Computed values

## MgPtZn$_4$ [P6/mmm, #191]
r2SCAN results
field gradient Vzz (Mg): -2.00 ×10²¹ V/m²
field gradient's asymmetry (Mg): 0.03
quadrupole coupling size (Mg): 9.60 MHz
highest NQR line (Mg): 2.88 MHz
field gradient Vzz (Zn): 2.80 ×10²¹ V/m²
field gradient's asymmetry (Zn): 0.07

## Sr$_2$FeCrAsO$_3$ [P4/nmm, #129]
r2SCAN results
field gradient Vzz (As): -0.66 ×10²¹ V/m²
field gradient's asymmetry (As): 0.30
quadrupole coupling size (As): 4.98 MHz
highest NQR line (As): 2.53 MHz

## CaAuCdIn [Cmc21]
r2SCAN results
field gradient Vzz (In): -5.78 ×10²¹ V/m²
field gradient's asymmetry (In): 0.60
quadrupole coupling size (In): 108 MHz
highest NQR line (In): 17.5 MHz

## Y$_4$RhSe$_3$ [Cmmm, #65]
r2SCAN results
field gradient Vzz (Rh): -6.60 ×10²¹ V/m²
field gradient's asymmetry (Rh): 0.06

## NaScAt4 [P2/m]
r2SCAN+rVV10 results
field gradient Vzz (Na): -0.23 ×10²¹ V/m²
field gradient's asymmetry (Na): 0.75
quadrupole coupling size (Na): 0.572 MHz
highest NQR line (Na): 0.311 MHz
field gradient Vzz (Sc): -2.02 ×10²¹ V/m²
field gradient's asymmetry (Sc): 0.05

## LiTl$_2$VBr$_6$ [P$\bar{1}$, #2]
r2SCAN+U+rVV10 results
field gradient Vzz (Li): -0.047 ×10²¹ V/m²
field gradient's asymmetry (Li): 0.38
quadrupole coupling size (Li): 0.046 MHz
highest NQR line (Li): 0.023 MHz
field gradient Vzz (Tl): 3.95 ×10²¹ V/m²
field gradient's asymmetry (Tl): 0.81

## Ca$_2$Co$_2$AlC [Immm, #71]
r2SCAN results
field gradient Vzz (C): -3.79 ×10²¹ V/m²
field gradient's asymmetry (C): 0.02

## YScHf2P4 [P2/m]
r2SCAN results
field gradient Vzz (Y): 0.56 ×10²¹ V/m²
field gradient's asymmetry (Y): 0.57
field gradient Vzz (Sc): 0.46 ×10²¹ V/m²
field gradient's asymmetry (Sc): 0.44
quadrupole coupling size (Sc): 2.46 MHz
highest NQR line (Sc): 0.516 MHz

## LiCeZrS$_4$ [Imma, #74]
r2SCAN results
field gradient Vzz (Li): 0.03 ×10²¹ V/m²
field gradient Vzz (Zr): -2.97 ×10²¹ V/m²
field gradient's asymmetry (Zr): 0.30
quadrupole coupling size (Zr): 12.7 MHz
highest NQR line (Zr): 3.73 MHz

## MgMo$_2$O$_2$(PO$_4$)$_2$ [P1, #1]
r2SCAN+U results
field gradient Vzz (Mg): -2.40 ×10²¹ V/m²
field gradient's asymmetry (Mg): 0.99
quadrupole coupling size (Mg): 11.5 MHz
highest NQR line (Mg): 3.06 MHz

## Sc3Ni6Zn2 [Im-3m]
r2SCAN results
field gradient Vzz (Sc): 1.24 ×10²¹ V/m²
field gradient's asymmetry (Sc): 0.00
quadrupole coupling size (Sc): 6.58 MHz
highest NQR line (Sc): 1.41 MHz
field gradient Vzz (Ni): -3.86 ×10²¹ V/m²
field gradient's asymmetry (Ni): 0.74

## Li$_4$GeIrO$_6$ [C2, #5]
r2SCAN results
field gradient Vzz (Ge): 1.93 ×10²¹ V/m²
field gradient's asymmetry (Ge): 0.44
quadrupole coupling size (Ge): 9.14 MHz
highest NQR line (Ge): 1.50 MHz

## Nb$_2$Pt$_9$Ga [P4/mmm, #123]
r2SCAN results
field gradient Vzz (Nb): 1.86 ×10²¹ V/m²
field gradient's asymmetry (Nb): 0.00
quadrupole coupling size (Nb): 14.4 MHz
highest NQR line (Nb): 2.40 MHz
field gradient Vzz (Ga): 1.18 ×10²¹ V/m²
field gradient's asymmetry (Ga): 0.00

## V$_2$RuPd$_6$ [C2/m, #12]
r2SCAN results
field gradient Vzz (V): 1.30 ×10²¹ V/m²
field gradient's asymmetry (V): 0.83
quadrupole coupling size (V): 1.64 MHz
highest NQR line (V): 0.325 MHz
field gradient Vzz (Ru): -4.53 ×10²¹ V/m²
field gradient's asymmetry (Ru): 0.01

## YCu$_2$B$_2$C [I4/mmm, #139]
r2SCAN results
field gradient Vzz (Y): 5.42 ×10²¹ V/m²
field gradient's asymmetry (Y): 0.00
field gradient Vzz (Cu): -0.29 ×10²¹ V/m²
field gradient's asymmetry (Cu): 0.00
quadrupole coupling size (Cu): 1.55 MHz
highest NQR line (Cu): 0.773 MHz

## Hg$_3$(PO$_4$)Cl [P2$_1$3, #198]
r2SCAN results
field gradient Vzz (P): -2.39 ×10²¹ V/m²
field gradient's asymmetry (P): 0.00
field gradient Vzz (Cl): -2.43 ×10²¹ V/m²
field gradient's asymmetry (Cl): 0.00
quadrupole coupling size (Cl): 4.80 MHz
highest NQR line (Cl): 2.40 MHz

## Sc$_4$CoRu$_2$Ga [R$\bar{3}$m, #166]
r2SCAN results
field gradient Vzz (Co): 0.87 ×10²¹ V/m²
field gradient's asymmetry (Co): 0.06
quadrupole coupling size (Co): 8.82 MHz
highest NQR line (Co): 1.89 MHz
field gradient Vzz (Ru): -0.99 ×10²¹ V/m²
field gradient's asymmetry (Ru): 0.36

## LaMnIrGe$_2$ [I$\bar{4}$m2, #119]
r2SCAN results
field gradient Vzz (La): -4.13 ×10²¹ V/m²
field gradient's asymmetry (La): 0.40
quadrupole coupling size (La): 20.6 MHz
highest NQR line (La): 4.34 MHz
field gradient Vzz (Mn): 0.62 ×10²¹ V/m²

## Sr$_2$Pd$_3$AgGe$_4$ [P$\bar{4}$m2, #115]
r2SCAN results
field gradient Vzz (Sr): 1.53 ×10²¹ V/m²
field gradient's asymmetry (Sr): 0.40
quadrupole coupling size (Sr): 11.2 MHz
highest NQR line (Sr): 1.85 MHz
field gradient Vzz (Ag): 3.47 ×10²¹ V/m²
field gradient's asymmetry (Ag): 0.00

## La$_3$Rh$_4$Sn$_4$ [I$\bar{4}$3m, #217]
r2SCAN results
field gradient Vzz (La): -24.4 ×10²¹ V/m²
field gradient's asymmetry (La): 0.00
quadrupole coupling size (La): 121 MHz
highest NQR line (La): 26.0 MHz
field gradient Vzz (Rh): -1.71 ×10²¹ V/m²
field gradient's asymmetry (Rh): 0.00

## SrPdAuGa2 [I-4m2]
r2SCAN results
field gradient Vzz (Sr): -2.83 ×10²¹ V/m²
field gradient's asymmetry (Sr): 0.00
quadrupole coupling size (Sr): 20.9 MHz
highest NQR line (Sr): 3.48 MHz
field gradient Vzz (Pd): 5.76 ×10²¹ V/m²
field gradient's asymmetry (Pd): 0.00

## Ba$_2$OIF [Cmme, #67]
r2SCAN+rVV10 results
field gradient Vzz (Ba): 11.3 ×10²¹ V/m²
field gradient's asymmetry (Ba): 0.03
quadrupole coupling size (Ba): 64.5 MHz
highest NQR line (Ba): 32.3 MHz
field gradient Vzz (O): 0.98 ×10²¹ V/m²
field gradient's asymmetry (O): 0.78

## NdCoAl$_4$ [Pmma, #51]
r2SCAN results
field gradient Vzz (Co): -1.86 ×10²¹ V/m²
field gradient's asymmetry (Co): 0.23
quadrupole coupling size (Co): 18.9 MHz
highest NQR line (Co): 4.03 MHz

## Ga$_3$Sn(BO$_3$)$_4$ [R32, #155]
r2SCAN results
field gradient Vzz (Ga): -1.11 ×10²¹ V/m²
field gradient's asymmetry (Ga): 0.03
quadrupole coupling size (Ga): 4.59 MHz
highest NQR line (Ga): 2.29 MHz
field gradient Vzz (Sn): -4.20 ×10²¹ V/m²
field gradient's asymmetry (Sn): 0.00

## KMnTc2O8 [P-3m1]
r2SCAN results
field gradient Vzz (K): -2.71 ×10²¹ V/m²
field gradient's asymmetry (K): 0.00
quadrupole coupling size (K): 3.95 MHz
highest NQR line (K): 1.97 MHz
field gradient Vzz (Mn): -0.34 ×10²¹ V/m²
field gradient's asymmetry (Mn): 0.00

## Hf$_2$MnAg [P4/mmm, #123]
r2SCAN results
field gradient Vzz (Hf): 5.69 ×10²¹ V/m²
field gradient's asymmetry (Hf): 0.00
quadrupole coupling size (Hf): 464 MHz
highest NQR line (Hf): 99.4 MHz
field gradient Vzz (Mn): 1.57 ×10²¹ V/m²
field gradient's asymmetry (Mn): 0.00

## NaCdSbTe$_3$ [P2$_1$/m, #11]
r2SCAN+rVV10 results
field gradient Vzz (Sb): -7.78 ×10²¹ V/m²
field gradient's asymmetry (Sb): 0.05
quadrupole coupling size (Sb): 102 MHz
highest NQR line (Sb): 30.6 MHz

## Ba$_2$SrMg$_2$In$_2$ [R$\bar{3}$m, #166]
r2SCAN results
field gradient Vzz (In): 3.93 ×10²¹ V/m²
field gradient's asymmetry (In): 0.00
quadrupole coupling size (In): 73.4 MHz
highest NQR line (In): 12.2 MHz

## ZnTa$_2$O$_6$ [Pbcn, #60]
r2SCAN results
field gradient Vzz (Zn): -3.46 ×10²¹ V/m²
field gradient's asymmetry (Zn): 0.53
quadrupole coupling size (Zn): 10.2 MHz
highest NQR line (Zn): 2.92 MHz

## Li$_4$Pu$_3$AsS$_8$ [R$\bar{3}$m, #166]
r2SCAN results
field gradient Vzz (As): -3.31 ×10²¹ V/m²
field gradient's asymmetry (As): 0.00
quadrupole coupling size (As): 24.9 MHz
highest NQR line (As): 12.4 MHz

## C$_{10}$H$_6$N$_4$O$_5$Zn [P$\bar{1}$, #2]
r2SCAN+rVV10 results
field gradient Vzz (Zn): -4.08 ×10²¹ V/m²
field gradient's asymmetry (Zn): 0.70
quadrupole coupling size (Zn): 12.0 MHz
highest NQR line (Zn): 3.34 MHz

## BiInS$_3$ [Pnma, #62]
r2SCAN+rVV10 results
field gradient Vzz (Bi): -23.1 ×10²¹ V/m²
field gradient's asymmetry (Bi): 0.54
quadrupole coupling size (Bi): 235 MHz
highest NQR line (Bi): 38.3 MHz
field gradient Vzz (In): -5.96 ×10²¹ V/m²
field gradient's asymmetry (In): 0.76